Calculated properties

At the r2SCAN level, Ca<sub>2</sub>Pt<sub>4</sub>Ga<sub>3</sub>Sb (P-4m2, No. 115) shows an energy width ΔE of the hyperbolic window of 0.00 eV and a mean imaginary part of the interband dielectric function from 800 to 2500 nm of 40.